Simulation summary

L12 Pd<sub>3</sub>Sn, -1.5% biaxial strain in the (111) plane by PET-OMAD-S (machine-learned potential) → lowest zone-center optical phonon frequency (negative if imaginary) 114.3 cm^-1
rhombohedral Pb<sub>2</sub>Cd<sub>2</sub>S<sub>3</sub>Se (R-3m), +3.6% shear strain between [1-100] and [0001] by r2SCAN → lowest zone-center optical phonon frequency (negative if imaginary) 38.45 cm^-1
cubic perovskite SrFeO<sub>3</sub> (Pm-3m), +1.5% uniaxial strain along [001] by HISS → lowest zone-center optical phonon frequency (negative if imaginary) 166.1 cm^-1
monoclinic HfZrS<sub>3</sub>Se (Pm), +1% uniaxial strain along [001] by PET-OMat-S+D3(BJ) (machine-learned potential) → lowest zone-center optical phonon frequency (negative if imaginary) 64.15 cm^-1
rhombohedral Rb<sub>3</sub>NbSeTe<sub>3</sub> (R3m), +2.4% biaxial strain in the (0001) plane, other dimensions held by PBEsol → lowest zone-center optical phonon frequency (negative if imaginary) 30.94 cm^-1
Cd2Zn3O5 (Cm), +1.2% uniaxial strain along [100] by PBEsol → lowest zone-center optical phonon frequency (negative if imaginary) 55.93 cm^-1
monoclinic Na<sub>2</sub>SnZrS<sub>4</sub> (P2/m) by r2SCAN → lowest zone-center optical phonon frequency (negative if imaginary) 67.85 cm^-1
rhombohedral Be<sub>3</sub>Zn<sub>2</sub>S<sub>5</sub> (R3m) by PBEsol → lowest zone-center optical phonon frequency (negative if imaginary) 58.97 cm^-1, mean high-frequency relative permittivity 5.655, long-wavelength index of refraction (isotropic average) 2.378, optical anisotropy Δn (n<sub>e</sub> − n<sub>o</sub>) 0.026
K2RbF3 (No. 71) by PET-MAD-S 1.6 (machine-learned potential) → lowest zone-center optical phonon frequency (negative if imaginary) -70.94 cm^-1
trigonal CaLaZn<sub>3</sub>In (P3m1) by HSE06 → lowest zone-center optical phonon frequency (negative if imaginary) 57.24 cm^-1
cubic NaIr<sub>2</sub> (Fd-3m) by HISS → lowest zone-center optical phonon frequency (negative if imaginary) -53.80 cm^-1
monoclinic Ta<sub>3</sub>Nb<sub>3</sub>As<sub>3</sub>Sb<sub>2</sub>P (C2), at 6 GPa by r2SCAN → lowest zone-center optical phonon frequency (negative if imaginary) 86.15 cm^-1
chalcopyrite CdSnAs<sub>2</sub>, +3% uniaxial strain along [110], other dimensions held by LDA → lowest zone-center optical phonon frequency (negative if imaginary) 46.56 cm^-1
Na2Cd2F4BrCl (I4mm) by PBEsol → lowest zone-center optical phonon frequency (negative if imaginary) 41.96 cm^-1, mean high-frequency relative permittivity 2.660, long-wavelength index of refraction (isotropic average) 1.631, optical anisotropy Δn (n<sub>e</sub> − n<sub>o</sub>) 0.117
WMoS4 (P-6m2) by rev-vdW-DF2 → lowest zone-center optical phonon frequency (negative if imaginary) 28.76 cm^-1
ZrTi3S8 (R-3m) by r2SCAN (remark: doubtful) → lowest zone-center optical phonon frequency (negative if imaginary) -88.51 cm^-1
rhombohedral In<sub>4</sub>GaAs<sub>3</sub>Sb<sub>2</sub> (R3m) by PET-OMAD-S (machine-learned potential) → lowest zone-center optical phonon frequency (negative if imaginary) 26.39 cm^-1
trigonal Ge<sub>3</sub>SeTe<sub>2</sub> (P3m1) by HSE06 → lowest zone-center optical phonon frequency (negative if imaginary) 52.88 cm^-1
TiRhCu2 (P4/mmm) by HSE06 → lowest zone-center optical phonon frequency (negative if imaginary) 156.1 cm^-1
tetragonal LaPt<sub>2</sub>SbAs (P4/nmm) by PET-OMat-S (machine-learned potential) → lowest zone-center optical phonon frequency (negative if imaginary) -47.39 cm^-1
tetragonal Sr<sub>2</sub>Zn<sub>2</sub>OSe<sub>2</sub>F<sub>2</sub> (I4/mmm), on the lattice of Ba2Zn2OSe2F2 by r2SCAN → lowest zone-center optical phonon frequency (negative if imaginary) -46.56 cm^-1, mean high-frequency relative permittivity 4.663, long-wavelength index of refraction (isotropic average) 2.159, optical anisotropy Δn (n<sub>e</sub> − n<sub>o</sub>) -0.223
tetragonal TiVSi (P4/nmm) by N12 → lowest zone-center optical phonon frequency (negative if imaginary) 175.7 cm^-1
tetragonal LaPtPb<sub>2</sub>Si (I4mm) by PET-OMat-S (machine-learned potential) → lowest zone-center optical phonon frequency (negative if imaginary) 43.32 cm^-1
tetragonal Al<sub>2</sub>CO (I-42d) by PET-OMat-S (machine-learned potential) → lowest zone-center optical phonon frequency (negative if imaginary) 260.7 cm^-1, average κ<sub>L</sub> at 300 K 30.52 W/m-K, basal-plane (⊥ c) lattice thermal conductivity at T = 300 K 28.91 W/m-K, c-axis lattice thermal conductivity at 300 K 33.74 W/m-K, isotropic average of the lattice thermal conductivity tensor at 300 K in the absence of isotopic disorder 30.57 W/m-K
hexagonal AgAuAl<sub>2</sub>O<sub>4</sub> (P-6m2), +2% uniaxial strain along [0001] by r2SCAN → lowest zone-center optical phonon frequency (negative if imaginary) 58.12 cm^-1, average κ<sub>L</sub> at 300 K 32.78 W/m-K, basal-plane (⊥ c) lattice thermal conductivity at T = 300 K 38.01 W/m-K, c-axis lattice thermal conductivity at 300 K 22.32 W/m-K, isotropic average of the lattice thermal conductivity tensor at 300 K in the absence of isotopic disorder 33.00 W/m-K
orthorhombic Hf<sub>3</sub>Rh<sub>6</sub>Zn<sub>2</sub>Ga (Immm), at 15 GPa by PET-OMAD-S (machine-learned potential) → lowest zone-center optical phonon frequency (negative if imaginary) 87.43 cm^-1
Sr2H4SeS3 (Cm), -2% uniaxial strain along [001] by r²SCAN+D3(BJ) → lowest zone-center optical phonon frequency (negative if imaginary) 29.64 cm^-1
tetragonal NbZrCu<sub>2</sub> (P4mm) by r2SCAN → lowest zone-center optical phonon frequency (negative if imaginary) 136.9 cm^-1
Pt2CuAl (Cmmm) by PET-OMAD-S (machine-learned potential) → lowest zone-center optical phonon frequency (negative if imaginary) 16.46 cm^-1
trigonal TiPtS<sub>2</sub>Se<sub>2</sub> (P3m1), -1% uniaxial strain along [1-100] by r²SCAN+D3(BJ) → lowest zone-center optical phonon frequency (negative if imaginary) 29.91 cm^-1
CdSnS2 (C2/m), -2.4% biaxial strain in the (001) plane by r2SCAN → lowest zone-center optical phonon frequency (negative if imaginary) -38.11 cm^-1
Ba2RuInO6 (Fm-3m), +0.5% biaxial strain in the (111) plane by PBEsol (remark: not the ground state) → lowest zone-center optical phonon frequency (negative if imaginary) -53.61 cm^-1